Ge4Te3S (P2/c) by r2SCAN+rVV10 => linear pressure coefficient of Eg -81.3 meV/GPa, computed derivative of the band gap with respect to ln V 2.73 eV, computed volume deformation potential of the minimum direct band gap 4.12 eV, bulk modulus B 33.6 GPa
ordered Cd0.75Mg0.25S0.75Te0.25 (P3m1) by HISS => effective mass of electrons 0.19 mₑ
TiMo3S6Te2 (P3m1), -1.6% biaxial strain in the (0001) plane by vdW-DF2 => mean density of states in a window of roughly ±0.4 eV centred on EF 0.236 states/eV per atom
GaSe2 (Pm) by r2SCAN+rVV10 => mean Bader atomic volume of gallium 13.6 Å3, mean Bader atomic volume of selenium 30.8 Å3
WPdNi6 (P4/mmm) by PET-OMat-S (machine-learned potential) => incompressibility 204 GPa
Mg2VN3 (Cmc2_1) by r²SCAN => Mg-projected mean phonon frequency 312 cm⁻¹, V-projected mean phonon frequency 380 cm⁻¹, N-projected mean phonon frequency 539 cm⁻¹
Co4GaS8 (F-43m) by r²SCAN => d(log moment)/d(log volume) 0.42, bulk modulus B 85.4 GPa
RbHgScCl6 (P-31c) by r2SCAN+rVV10 => mean Bader atomic volume of rubidium 29.0 Å3, mean Bader atomic volume of mercury 19.8 Å3, mean Bader atomic volume of scandium 9.7 Å3, mean Bader atomic volume of chlorine 33.4 Å3
Sr2Si2Se5 (P2_1/c), P(Se), 4e site, x = 0.09, y = 0.08, z = 0.94, in the growth limit that most favours the defect by r2SCAN+rVV10 with HSE06 band edges => formation energy at the VBM for charge state +1 0.22 eV, formation energy at the VBM for charge state 0 1.07 eV, formation energy at the VBM for charge state -1 1.95 eV
Mg5ZnO6 (P-3m1) by HSE06+BSE => binding energy of the first direct exciton 0.613 eV, n_BSE(589 nm) 1.859
ordered SrZr0.25Ti0.75O3 (Pmmm), n-type carriers by r2SCAN+SOC => absolute Seebeck coefficient S(T = 900 K) at doping level N = 1e+18 cm⁻³ -753 uV/K, absolute Seebeck coefficient S(T = 900 K) at doping level N = 1e+19 cm⁻³ -555 uV/K, absolute Seebeck coefficient S(T = 900 K) at doping level N = 1e+20 cm⁻³ -357 uV/K, absolute Seebeck coefficient S(T = 900 K) at doping level N = 1e+21 cm⁻³ -168 uV/K
cubic dimagnesium germanide by BLYP => computed minimum direct band gap 0.89 eV; vs experimental value: smallest direct gap = 1.64 eV
ordered Mg0.5Zn0.5S (Pmc2_1), Al(Mg) by HSE => (+/0) donor level above the valence band 3.82 eV, (+/0) donor level below the conduction band 0.06 eV
Zn(H2PO4)2·2H2O (P2_1/c) by r2SCAN+rVV10 (remark: without LO-TO splitting) => highest Γ-point phonon frequency 3380 cm⁻¹
2H-barium cobaltate by r²SCAN => heat of formation -2.1 eV/atom
U4Te3O4 (I4/mmm), uniaxial [001] strain of +1.5% by HSE (remark: doubtful) => computed band gap Eg 0.0 eV
Be2PbGeAs4 (I-4) by Boltzmann equation in r2SCAN => off-diagonal share of the lattice thermal conductivity at 300 K from r2SCAN Boltzmann transport 0.26 %, lattice thermal conductivity anisotropy ratio κ_max/κ_min at 300 K (BTE, r2SCAN) 1.23, lowest principal lattice thermal conductivity at 300 K from the phonon Boltzmann equation with r2SCAN force constants 16.76 W/mK, mean phonon Γ/ω at 300 K (r2SCAN BTE) 0.41 %, r2SCAN BTE lattice thermal conductivity at 300 K, averaged over x, y and z 19.38 W/mK
Ge3TeSe2 (P3m1), F(Te) by DD-RSH-CAM => (+/-) transition level above the valence band 0.44 eV, (+/-) transition level below the conduction band 0.11 eV
Lu3Y2GaN6 (P-6m2), at the lattice parameters of Sc3Y2GaN6 by HSE => computed band gap Eg 2.0 eV
KNaPb2Mg2In2Se8 (C2/m) by a learned potential, harmonic, on a structure that the potential relaxed and DFT didn't => minimum optical mode frequency at Γ from a machine-learning force field (MLFF, imaginary modes negative) 28 cm⁻¹, maximum phonon frequency at Γ from a machine-learned interatomic potential (no NAC) 272 cm⁻¹, lowest phonon frequency at cell-doubling wavevectors from a machine-learning potential (negative if imaginary) -31 cm⁻¹, largest imaginary phonon frequency from a machine-learning potential (given as negative, 0 if none) -31 cm⁻¹, highest phonon frequency from a machine-learned interatomic potential 282 cm⁻¹
ScMg3Zn4 (I4/mmm) by r²SCAN => unscreened Drude plasma energy 5.87 eV, lowest unscreened intraband plasma energy over electric-field directions 5.80 eV, lowest bulk plasmon energy 12.82 eV, localized surface plasmon resonance quality factor −ε1/ε2 at 633 nm 0.71, solar absorptance αs (opaque) 29 %, daylight transmittance of a 10 nm film 22 %
h-BN (P63/mmc), vacancy of N next to interstitial H by HSE (remark: shallow levels aren't counted) => most positive stable charge state 2 e, most negative stable charge state -1 e
Na2UF6 (P321) by HSE => computed band gap Eg 3.5 eV
Zr3NbAl8 (R3m) by r²SCAN => intraband plasma frequency 3.15 eV, root mean square (RMS) electron velocity on the Fermi surface 3.98 ×10⁵ m/s, product of resistivity and mean free path 21.5 ×10⁻¹⁶ Ω m², plasma frequency along the direction where it is lowest 3.08 eV, ħω_p (max) 3.29 eV, ρλ product along the best axis 20.5 ×10⁻¹⁶ Ω m²
zinc selenite (Pbca) by r²SCAN => static relative permittivity 9
BaCaMgAsP (Cmc2_1), La(Ba), under the most favorable growth conditions for the defect by r2SCAN+rVV10 with HSE06 band edges (remark: further charges may be stable) => formation energy at the VBM for charge state +1 -0.53 eV, formation energy at the VBM for charge state 0 0.77 eV
InAl4N2Sb3 (R3m) by r²SCAN => heat of formation -0.1 eV/atom
ordered LiCdP0.5Sb0.5 (R3m) by r²SCAN => lowest q = 0 optical phonon frequency ν_opt (minus sign if imaginary) 50.26 cm⁻¹
Ba2Rh2Si (C2/c) by r²SCAN => G 15.2 GPa, Young's modulus E 41.1 GPa, Poisson's ratio 0.35, mass per unit volume 6.76 g/cc, bulk modulus B 42.8 GPa, elastic anisotropy index Aᵁ 0.97
BaLaAgTeS2 (Cmcm) by r2SCAN and r2SCAN+rVV10 => electronic part of the relative permittivity (εel) 5.90, lattice contribution to the static dielectric constant 8.17, refractive index 2.43, birefringence magnitude 0.200, reflectivity below the band gap 0.174, electronic polarizability αe 26.9 Å³ per formula unit
Ga2PoSe2 (I4_1md) by r2SCAN+rVV10 => mean atomic volume 29 Å³/atom
C8H8N2O3 (P-1) by r2SCAN+rVV10 => hull distance 156 meV atom⁻¹, atomization energy per atom 5.07 eV/atom, mass per unit volume 1.57 g/cc